Computed values

According to DFT (LDA), ZnTiN2 (I41/amd) has a formation energy from the elements of -1.05 eV/atom.

According to DFT-PBEsol, a (110) surface slab of HfAu₂Zn (thickness ≈ 9 Å, Sc substituted for the outermost Hf) (remark: doubtful) has an average DOS within approximately ±0.2 eV of the Fermi level of 0.579 states/eV per atom.

According to DFT-r2SCAN, Sr₅Zn₄Al (P4/mmm) has a formation energy from the elements of -0.15 eV/atom.

At the DFT-r2SCAN level, Au₃Zn₂Al (Cmmm) shows a gold 5d occupation number per atom of 9.7, a mean energy of the filled gold 5d states measured from the Fermi level of -5.58 eV, a zinc 3d occupation number per atom of 10, a mean energy of the filled zinc 3d states measured from the Fermi level of -8.11 eV, an aluminum 3p occupation number per atom of 2.7 and a mean energy of the filled aluminum 3p states measured from the Fermi level of -4.86 eV.